DFT results

r²SCAN shifted to the HSE06 gap run on LiSb3O8 (P21/c) finished: refractive index extrapolated to infinite wavelength = 1.93, high-frequency dielectric constant = 3.73, refractive index at 589 nm = 1.97, long-wavelength birefringence = 0.082, Δn(589 nm) = 0.080, Vd = 31
r²SCAN shifted to the HSE06 gap run on Sm2O3 (P-3m1) finished: refractive index extrapolated to infinite wavelength = 2.01, high-frequency dielectric constant = 4.04, refractive index at 589 nm = 2.05, long-wavelength birefringence = 0.035, Δn(589 nm) = 0.035, Vd = 42
r²SCAN shifted to the HSE06 gap run on KPuO2 (P63/mmc) finished: refractive index extrapolated to infinite wavelength = 2.20, high-frequency dielectric constant = 4.83, refractive index at 589 nm = 2.78, long-wavelength birefringence = 0.391, Δn(589 nm) = 1.439, energy at which direct absorption first reaches 1 per micrometre = 1.63 eV
r²SCAN shifted to the HSE06 gap run on Na2SrOsO6 (P21/c) finished: refractive index extrapolated to infinite wavelength = 2.38, high-frequency dielectric constant = 5.67, refractive index at 589 nm = 2.73, long-wavelength birefringence = 0.050, Δn(589 nm) = 0.101, energy at which direct absorption first reaches 1 per micrometre = 2.51 eV
r²SCAN+U shifted to the HSE06 gap run on Cd2NiPaO6 (C2/m) finished: refractive index extrapolated to infinite wavelength = 2.27, high-frequency dielectric constant = 5.16, refractive index at 589 nm = 2.43, long-wavelength birefringence = 0.189, Δn(589 nm) = 0.261, energy at which direct absorption first reaches 1 per micrometre = 2.32 eV
r²SCAN shifted to the HSE06 gap run on Sr3Si2B6O16 (P-1) finished: refractive index extrapolated to infinite wavelength = 1.65, high-frequency dielectric constant = 2.73, refractive index at 589 nm = 1.66, long-wavelength birefringence = 0.024, Δn(589 nm) = 0.025, Vd = 86
r²SCAN+rVV10 shifted to the HSE06 gap run on MgHgSeS (R3m) finished: refractive index extrapolated to infinite wavelength = 2.51, high-frequency dielectric constant = 6.31, refractive index at 589 nm = 2.68, long-wavelength birefringence = 0.083, Δn(589 nm) = 0.069, energy at which direct absorption first reaches 1 per micrometre = 1.26 eV
r²SCAN+U+rVV10 shifted to the HSE06 gap run on TlCuCoCl5 (P1) finished: refractive index extrapolated to infinite wavelength = 2.01, high-frequency dielectric constant = 4.03, refractive index at 589 nm = 2.42, long-wavelength birefringence = 0.232, Δn(589 nm) = 0.816, energy at which direct absorption first reaches 1 per micrometre = 2.02 eV
r²SCAN shifted to the HSE06 gap run on La2CuPtO6 (C2/m) finished: refractive index extrapolated to infinite wavelength = 2.41, high-frequency dielectric constant = 5.80, refractive index at 589 nm = 2.55, long-wavelength birefringence = 0.169, Δn(589 nm) = 0.249, Vd = 10
r²SCAN shifted to the HSE06 gap run on K3ReO2(CN)4 (P-1) finished: refractive index extrapolated to infinite wavelength = 1.71, high-frequency dielectric constant = 2.93, refractive index at 589 nm = 1.75, long-wavelength birefringence = 0.120, Δn(589 nm) = 0.152, Vd = 26
r²SCAN shifted to the HSE06 gap run on BaGe2O5 (barium digermanate) (Cmce) finished: refractive index extrapolated to infinite wavelength = 1.89, high-frequency dielectric constant = 3.58, refractive index at 589 nm = 1.92, long-wavelength birefringence = 0.028, Δn(589 nm) = 0.030, Vd = 46
r²SCAN+rVV10 shifted to the HSE06 gap run on Li3VO4·8H2O (Pc) finished: refractive index extrapolated to infinite wavelength = 1.57, high-frequency dielectric constant = 2.45, refractive index at 589 nm = 1.59, long-wavelength birefringence = 0.012, Δn(589 nm) = 0.012, Vd = 40
r²SCAN shifted to the HSE06 gap run on Ti2Pt2AlSb (I-42d) finished: refractive index extrapolated to infinite wavelength = 4.03, high-frequency dielectric constant = 16.2, refractive index at 589 nm = 5.61, long-wavelength birefringence = 0.011, Δn(589 nm) = 0.130, energy at which direct absorption first reaches 1 per micrometre = 1.70 eV
r²SCAN+U shifted to the HSE06 gap run on TlMnF3 (Pm-3m) finished: refractive index extrapolated to infinite wavelength = 1.77, high-frequency dielectric constant = 3.13, refractive index at 589 nm = 1.80, Vd = 36, energy at which direct absorption first reaches 1 per micrometre = 4.90 eV, theoretical E_onset − Eg = 0.51 eV
r²SCAN shifted to the HSE06 gap run on β-Ca3Al2N4 finished: refractive index extrapolated to infinite wavelength = 2.17, high-frequency dielectric constant = 4.69, refractive index at 589 nm = 2.24, long-wavelength birefringence = 0.040, Δn(589 nm) = 0.046, Vd = 22
r²SCAN+U shifted to the HSE06 gap run on KTl2MoF6 (Fm-3m) finished: refractive index extrapolated to infinite wavelength = 1.73, high-frequency dielectric constant = 3.01, refractive index at 589 nm = 1.77, energy at which direct absorption first reaches 1 per micrometre = 4.17 eV, theoretical E_onset − Eg = 1.83 eV, energy at which direct absorption first reaches 10 per micrometre = 5.32 eV